Simulation summary

[r²SCAN+U] monoclinic CsK2YbCr2O8 [Cm, #8]: ωp = 0.30 eV, √⟨v_F²⟩ = 0.55 ×10⁵ m/s, electrical resistivity times electron MFP = 319 ×10⁻¹⁶ Ω m², minimum plasma frequency = 0.11 eV, ωp,max = 0.39 eV, ρ × λ (best axis) = 197 ×10⁻¹⁶ Ω m²
[DFT-r2SCAN] Co2PdSe4 [Fd-3m]: ωp = 2.66 eV, √⟨v_F²⟩ = 3.25 ×10⁵ m/s, electrical resistivity times electron MFP = 25.4 ×10⁻¹⁶ Ω m²
[DFT-r2SCAN] tetragonal Y2VNi9 [P4/mmm, #123]: ωp = 2.69 eV, √⟨v_F²⟩ = 3.44 ×10⁵ m/s, electrical resistivity times electron MFP = 27.9 ×10⁻¹⁶ Ω m², minimum plasma frequency = 2.44 eV, ωp,max = 2.81 eV, ρ × λ (best axis) = 24.7 ×10⁻¹⁶ Ω m²
[DFT-r2SCAN] orthorhombic NiIr5 [Cmmm, #65]: ωp = 6.31 eV, √⟨v_F²⟩ = 4.52 ×10⁵ m/s, electrical resistivity times electron MFP = 6.26 ×10⁻¹⁶ Ω m², minimum plasma frequency = 5.50 eV, ωp,max = 6.87 eV, ρ × λ (best axis) = 5.42 ×10⁻¹⁶ Ω m²